TbRu2P2 (space group I4/mmm)
functional: r2SCAN meta-GGA
volume of the conventional unit cell: 155.7 Å³
number of atoms in the cell: 10

Sc6Ni2RuIr3 (space group C2/m)
functional: HSE06 hybrid DFT
volume of the conventional unit cell (24 atoms): 389.2 Å³

In4AlGaAs6 (space group Cm)
functional: SevenNet-l3i5 (machine-learned potential)
volume of the conventional unit cell (24 atoms): 662.4 Å³

NaIn(TeO3)2 (space group Pbca)
functional: r2SCAN meta-GGA
volume of the conventional unit cell: 1206 Å³
number of atoms in the cell: 80

RbScZnBr3Cl3 (space group P1)
functional: HSE06 hybrid DFT
volume of the conventional unit cell (9 atoms): 291.3 Å³
volume per atom: 32.37 Å³

CaGeF6 (space group Fm-3m)
functional: r2SCAN meta-GGA
volume of the conventional unit cell: 528.0 Å³
number of atoms in the cell: 32

LiMoF6 (space group P-1)
functional: r2SCAN+U
volume of the conventional unit cell: 102.2 Å³
number of formula units Z: 1
volume per atom: 12.77 Å³

MgPd5Al2 (space group I4/mmm)
functional: r2SCAN meta-GGA
volume of the conventional unit cell: 235.3 Å³
number of formula units Z: 2

perovskite ScVO3
functional: HSE06 hybrid DFT
volume of the conventional unit cell (20 atoms): 205.4 Å³

Hg2Tl4ClF3 (space group C222)
functional: r2SCAN meta-GGA
volume of the conventional unit cell (Z = 2): 546.5 Å³

CaZrO3 (space group R-3)
functional: SevenNet-0 (machine-learned potential)
volume of the conventional unit cell (hexagonal axes, Z = 6): 422.7 Å³

RuCoNiSi6 (space group I4mm)
functional: DFT (PBE)
volume of the conventional unit cell: 247.2 Å³
number of atoms in the cell: 18

NaHgBiBr3Cl3 (space group P1)
functional: MACE-MPA-0 (machine-learned potential)
volume of the conventional unit cell: 319.6 Å³
number of atoms in the cell: 9

CaTbAlTe4 (space group Pnma)
functional: r2SCAN+rVV10
volume of the conventional unit cell (28 atoms): 978.9 Å³

Cs2SbBr4 (space group I4/mmm)
functional: r2SCAN+rVV10
volume of the conventional unit cell: 590.2 Å³
number of atoms in the cell: 14

CuZnAl2GeAs3Se2 (space group C222)
functional: r2SCAN meta-GGA
volume of the conventional unit cell (Z = 4): 889.2 Å³